{"formula": "PdRuPuU", "sg": "F-43m", "xc": "DFT (r2SCAN)", "uranium 6d occupation number per atom": 2.9, "uranium 6d band centre (filled states only, Fermi level at zero) [eV]": -2.62, "uranium 5f occupation number per atom": 2.9, "uranium 5f band centre (filled states only, Fermi level at zero) [eV]": -1.29, "plutonium 6d occupation number per atom": 2.5, "plutonium 6d band centre (filled states only, Fermi level at zero) [eV]": -2.77}
{"formula": "Sn₂ZnCdSb₄", "sg": "Pc", "xc": "r2SCAN+rVV10", "E_f [eV/atom]": -0.05}
{"formula": "Ba6Se3SCl2", "sg": "C2/m", "xc": "hybrid DFT (HSE06)", "calculated energy band gap [eV]": 0.00}
{"formula": "B-Nb₂O₅", "sg": "C2/c", "case": "Cr_Nb defect", "xc": "r2SCAN with HSE06 band edges", "ε(+1/0) − Ev [eV]": 1.81, "Ec − ε(+1/0) [eV]": 2.26, "ε(0/-1) − Ev [eV]": 2.25, "Ec − ε(0/-1) [eV]": 1.82, "ε(-1/-2) − Ev [eV]": 2.28, "Ec − ε(-1/-2) [eV]": 1.79}
{"formula": "RuMn₂Sc₃Ge₃", "sg": "Amm2", "xc": "DFT (r2SCAN)", "calculated energy band gap [eV]": 0.00}
{"formula": "V4W3Ru", "sg": "Pmmm", "case": "99Ru Mössbauer spectrum", "xc": "DFT (r2SCAN)", "isomer shift at Ru nuclei with respect to a metallic Ru absorber [mm/s]": 0.11, "nuclear quadrupole coupling constant of ruthenium [mm/s]": 0.51, "zz component of the Ru electric-field-gradient tensor in its principal axis system [×10²¹ V/m²]": 6.55, "EFG asymmetry parameter η at the Ru site": 0.21}
{"formula": "HgCdSe2", "sg": "Cm", "xc": "HSE06 + spin-orbit coupling", "Seebeck coeff. (intrinsic, 3rd most conductive direction, 300 K) [μV/K]": -759, "Seebeck coeff. (intrinsic, 3rd most conductive direction, 600 K) [μV/K]": -366, "Seebeck coeff. (intrinsic, 3rd most conductive direction, 900 K) [μV/K]": -238}
{"formula": "Hf-terminated SrHfO₃(010) (orthorhombic perovskite type)–AgMg(110) interface", "xc": "r2SCAN+rVV10 with HSE06 band edges", "barrier height ΦBn [eV]": 1.73}
{"formula": "VAlO₃", "sg": "P2₁/m", "xc": "r2SCAN+U", "hull distance [meV per atom]": 94, "ρ [g/cm3]": 3.87}
{"formula": "ZnPtNiMn", "sg": "I-4m2", "xc": "r2SCAN + spin-orbit coupling", "MAE/V [MJ/m³]": 3.48, "magnetic anisotropy energy (MAE) [meV per magnetic atom]": 1.1}
{"formula": "K₂La(NO₃)₅·2H₂O", "sg": "Fdd2", "xc": "DFT (r2SCAN)", "vibrational Helmholtz free energy at 50 K [meV per atom]": 126, "vibrational Helmholtz free energy at 100 K [meV per atom]": 123, "vibrational Helmholtz free energy at 200 K [meV per atom]": 112, "vibrational Helmholtz free energy at 298 K [meV per atom]": 94, "vibrational Helmholtz free energy at 600 K [meV per atom]": 10, "vibrational Helmholtz free energy at 1000 K [meV per atom]": -148}
{"formula": "Al₅NiFe₄", "sg": "Pmmm", "xc": "DFT (r2SCAN)", "C44 [GPa]": 144, "C55 [GPa]": 114, "C66 [GPa]": 109}
{"formula": "Ir2CuAl", "sg": "Fm-3m", "xc": "MACE-MPA-0 (machine-learned potential)", "E_f [eV/atom]": -0.38}
{"formula": "Ba5Gd8Zn4O21", "sg": "I4/m", "xc": "DFT (r2SCAN)", "in-plane (ab) electron effective mass [m_e]": 8.0, "me* along c [m_e]": 1.3}
{"formula": "AlCuTeS", "sg": "Cc", "xc": "DFT (r2SCAN)", "size of the Al NMR quadrupolar coupling CQ [MHz]": 1.88, "highest-frequency Al NQR line [MHz]": 0.559, "zz component of the Te electric-field-gradient tensor in its principal axis system [×10²¹ V/m²]": -19.7, "EFG asymmetry parameter η at the Te site": 0.61, "zz component of the S electric-field-gradient tensor in its principal axis system [×10²¹ V/m²]": 4.33, "EFG asymmetry parameter η at the S site": 0.74}
{"formula": "TaSr₃O₅", "sg": "R-3", "xc": "DFT (r2SCAN)", "E_f [eV/atom]": -3.06}